ZnAg$_{2}$ [I4/mmm, No. 139] / LDA / cell volume: 90.74 Å³ / number of atoms in the cell: 6 / volume per atom: 15.12 Å³
TaTiO$_{4}$ [I-4m2, No. 119] / GGA-PBE / cell volume: 152.7 Å³ / number of atoms in the cell: 12 / volume per atom: 12.72 Å³
Ba$_{4}$TeI$_{4}$ [C2/m, No. 12] / GGA-PBEsol / cell volume (Z = 2): 791.5 Å³
Rb$_{2}$GeTeS$_{2}$ [C2/m, No. 12] / r2SCAN+rVV10 / cell volume (Z = 4): 797.3 Å³
UAs$_{2}$ [P4/nmm, No. 129] / PBE+D3 / cell volume (6 atoms): 121.9 Å³
PdMnO$_{4}$ [C2/m, No. 12] / rev-vdW-DF2 / cell volume (12 atoms): 132.8 Å³
Al$_{2}$Co$_{2}$Ir$_{2}$CuHf [P-4m2, No. 115] / GGA-PBEsol / cell volume (8 atoms): 105.8 Å³
PdSiS$_{3}$ [C2/m, No. 12] / r2SCAN+rVV10 / cell volume: 414.6 Å³ / number of atoms in the cell: 20
In$_{4}$ZnP$_{4}$Se [R3m, No. 160] / SevenNet-0 (machine-learned potential) / cell volume (hexagonal axes, Z = 3): 780.6 Å³
NbTb$_{3}$O$_{7}$ [Cmcm, No. 63] / r²SCAN / cell volume (44 atoms): 579.0 Å³ / volume per atom: 13.16 Å³
AlMn$_{3}$B$_{4}$ [Pmmm, No. 47] / r²SCAN / cell volume: 71.36 Å³ / number of atoms in the cell: 8 / volume per atom: 8.920 Å³
Mn4SSeTe2 [R3m] / PET-OMat-S (machine-learned potential) / cell volume (hexagonal axes): 663.2 Å³ / number of atoms in the cell: 24